DFT results

compound  symmetry  functional  unit cell volume (Z = 2) [Å³]
Al$_2$B$_2$CrMo  #38  DFT-r2SCAN  130.7